First-principles data

When Cu3Au-type PdCu3 is calculated with r²SCAN, the volume of the unit cell (Z = 1) is 49.72 Å³ and the volume per atom is 12.43 Å³.

When Dy2O3 (P-3m1) is calculated with r²SCAN+rVV10, the volume of the unit cell (5 atoms) is 66.50 Å³.

When SrCaAg2As2 (P-3m1) is calculated with HSE06, the volume of the unit cell is 142.5 Å³ and the number of formula units Z is 1.

When Sr2MgAlN3 (P21/c) is calculated with r²SCAN, the volume of the unit cell (Z = 4) is 420.3 Å³.

When La5Mg (R32) is calculated with r²SCAN, the volume of the unit cell (hexagonal axes, Z = 3) is 626.6 Å³ and the volume per atom is 34.81 Å³.

When La4Ir3Ge (Pmm2) is calculated with r²SCAN, the volume of the unit cell (Z = 1) is 197.9 Å³ and the volume per atom is 24.74 Å³.

When Fe4ZnGa3 (R-3m) is calculated with r²SCAN, the volume of the unit cell (hexagonal axes) is 311.5 Å³ and the number of formula units Z is 3.

When SnSi7 (Cm) is calculated with r²SCAN, the volume of the unit cell is 347.0 Å³ and the number of formula units Z is 2.

We ran r²SCAN on Sr2Ga2Sn3 (C2/m) and found that its volume of the unit cell (14 atoms) is 381.2 Å³.

When Hg2GeSiP4 (I-4) is calculated with BEEF-vdW, the volume of the unit cell is 363.5 Å³, the number of formula units Z is 2 and the volume per atom is 22.72 Å³.

When TiZr3S8 (R-3m) is calculated with PET-OMat-S (machine-learned potential), the volume of the unit cell (hexagonal axes) is 821.8 Å³ and the number of atoms in the cell is 36.

When rocksalt NaBr is calculated with PBE, the volume of the unit cell is 219.8 Å³, the number of formula units Z is 4 and the volume per atom is 27.48 Å³.

When CoGaGe (P4/nmm) is calculated with PBEsol, the volume of the unit cell (6 atoms) is 83.81 Å³ and the volume per atom is 13.97 Å³.

When CaCoS2O8 (C2/m) is calculated with PBEsol, the volume of the unit cell is 294.0 Å³ and the number of formula units Z is 2.

We ran r²SCAN+D3(BJ) on TiWS2Se2 (P-3m1) and found that its volume of the unit cell is 237.9 Å³ and its number of atoms in the cell is 12.

When SrLaPd6Au4 (Immm) is calculated with r²SCAN+SOC, the volume of the unit cell is 467.9 Å³, the number of atoms in the cell is 24 and the volume per atom is 19.50 Å³.